Q: What does DFT (r2SCAN) give for RhIrIn4 (space group P4/mmm, tetragonal)?
A: The conventional cell volume (Z = 1) is 127.6 Å³.

Q: What does DFT (r2SCAN) give for KPt2Cd4 (space group P4/mmm, tetragonal)?
A: The conventional cell volume (7 atoms) is 175.1 Å³ and the volume per atom is 25.01 Å³.

Task: estimate the HSE06+D3 result for B3 ZnO.
Answer: conventional cell volume (8 atoms) 93.28 Å³

Q: What does PET-OMat-S (machine-learned potential) give for MoAl2 (space group Cmmm)?
A: The conventional cell volume (12 atoms) is 183.4 Å³.

Q: What does vdW-DF2 give for TiNb2Si2C5 (space group P3m1, trigonal)?
A: The conventional cell volume is 131.5 Å³ and the number of atoms in the cell is 10.

Task: estimate the DFT (PBEsol) result for K3MoSe4 (space group I-43m, cubic).
Answer: conventional cell volume (Z = 2) 489.5 Å³

Q: What does CHGNet 0.3.0 (machine-learned potential) give for NiCuSe2S2 (space group P2/m)?
A: The conventional cell volume is 104.2 Å³ and the number of atoms in the cell is 6.

Task: estimate the DFT (PBEsol) result for Cd4HgS3Se2 (space group Imm2, orthorhombic).
Answer: conventional cell volume 525.1 Å³ and number of formula units Z 2